Calculated properties

U-Np-Mn-Fe compound UNpMnFe [F-43m] by r2SCAN => site moments (U) 1.57 μB, site moments (Np) 3.14 μB, site moments (Mn) -3.15 μB, site moments (Fe) -2.55 μB
Sc0.5Ga0.5TaO4 [P2/c], substitutionally disordered alloy by HSE06 => theoretical band gap with spin-orbit coupling 5.29 eV, theoretical least direct gap 5.55 eV, theoretical gap bowing 1.08 eV
TmWO4Cl [P-1] by r2SCAN => elastic constant (C11) 110 GPa, elastic constant (C12) 79.5 GPa, elastic constant (C13) 46.3 GPa, elastic constant (C22) 144 GPa, elastic constant (C23) 49.8 GPa, elastic constant (C33) 105 GPa
indium chromium fluoride (In2CrF6) [P-1], at 300 K by r²SCAN+U => median speed (heat carriers along the best direction) 1.6 km/s, median lifetime (heat carriers along the best direction) 3.7 ps
amorphous HfO2, interstitial K, mean over sites by r2SCAN (remark: the same calculation in HSE06 failed its lab check; a learned potential made the glass) => transition level above valence band (+1/0) 3.99 eV
Ge6STe5 [P1] by HSE06 => theoretical widest gap near the Fermi level 0.554 eV, theoretical gap between filled and empty levels 0.554 eV
WMoBeB [Amm2] by r2SCAN => states at Fermi level with spin-orbit coupling 0.38 per eV per atom
Ca4N2S [Pnma], start: HSE06 by derived from G₀W₀@HSE06 => widening of HSE06's gap by G0W0 0.45 eV